DFT results

A neutral Y vacancy in Y3Mn3S8 in R-3m (28-atom cell, from the pure elements) was studied in DFT-r2SCAN (remark: not the ground state; doubtful: it includes the strain energy of another functional's geometry), where its E$_{f}$ equals 8.52 eV. Within r2SCAN+SOC, a neutral In vacancy (6-fold site) in a sheet of In$_{3}$Se$_{4}$ (supercell of 28 atoms, under indium-rich conditions) is found to have an E$_{f}$ of 0.64 eV. A neutral As vacancy (site 1 of 3) in GaAl$_{5}$As$_{4}$Sb$_{2}$ in P2 (24 atoms per supercell, pure elements as reference) was studied in DFT-PBEsol, where its E$_{f}$ equals 3.42 eV. Within r2SCAN+rVV10+SOC, a neutral Zn-on-Hg antisite (site 1 of 2) in CdHgZnTe3 in P3m1 (36-atom cell, from the pure elements) (remark: doubtful: it includes the strain energy of another functional's geometry) is found to have an E$_{f}$ of -0.59 eV. A neutral W vacancy in tungsten digermanide in Pnma (W-rich chemical potentials) was studied in DFT-r2SCAN, where its E$_{f}$ equals 1.97 eV. Within DFT-PBEsol, a neutral S vacancy in Hf$_{2}$S$_{3}$ in R-3 (supercell of 30 atoms, under sulfur-rich conditions) (remark: doubtful: it relaxed to a cell whose proportions differ from the given one's by over 8%) is found to have an E$_{f}$ of 4.21 eV. Within DFT-r2SCAN, neutral B in an interstitial position in TiNbZn$_{4}$ in F-43m (24 atoms per supercell, pure elements as reference) is found to have an E$_{f}$ of 1.22 eV. A neutral S vacancy in luzonite Cu$_{3}$AsS$_{4}$ (S-rich chemical potentials) was studied in DFT-r2SCAN, where its E$_{f}$ equals 0.98 eV. Within DFT-r2SCAN, a neutral Ag vacancy in delafossite AgScO2 in R-3m (Ag-rich) is found to have an E$_{f}$ of 1.77 eV. A neutral vanadium-on-Ag antisite defect in KAg$_{2}$VO$_{4}$ in I-42m (32 atoms per supercell, pure elements as reference) was studied in DFT-HSE06 (remark: doubtful: it includes the strain energy of another functional's geometry), where its E$_{f}$ equals -1.90 eV. A neutral Br-on-Pd antisite defect in K$_{5}$PdO$_{2}$Br in P4/mmm (36 atoms per supercell, pure elements as reference) was studied in r2SCAN+rVV10, where its E$_{f}$ equals -0.41 eV. A neutral Hf vacancy (site 2 of 4) in Hf$_{4}$ZrSe$_{5}$Te$_{5}$ in P3m1 (45 atoms per supercell, pure elements as reference) was studied in rev-vdW-DF2, where its E$_{f}$ equals 4.41 eV. Within SevenNet-0+D3(BJ) (machine-learned potential), a neutral As vacancy (next to 2 Ga and 2 In) in In$_{2}$Ga$_{3}$PAs$_{4}$ in Cm (30 atoms per supercell, pure elements as reference) is found to have an E$_{f}$ of 1.88 eV. Within DFT-r2SCAN, a neutral Ag vacancy in ZrCu$_{4}$Ag in F-43m (Ag-rich chemical potentials) (remark: ends as Cu on Ag's site beside a vacancy of Cu) is found to have an E$_{f}$ of 1.40 eV. Neutral interstitial As in Ti$_{4}$As$_{3}$ in I-43d (supercell of 28 atoms, under arsenic-rich conditions) was studied in rMS-RPBEl (remark: doubtful: it includes the strain energy of another functional's geometry), where its E$_{f}$ equals 4.56 eV.